Simulation summary

the Ir7Fe (110) surface in No. 225 was studied in r2SCAN meta-GGA, where its work function equals 5.0 eV. VK2I4Br2 in No. 12 was studied in r²SCAN+U+rVV10, where its effective density of valence states at 300 K equals 3.6e+19 per cm³, its distance to the next valence band of its spin equals 0.14 eV and its distance to the valence top of the other spin equals 0.01 eV.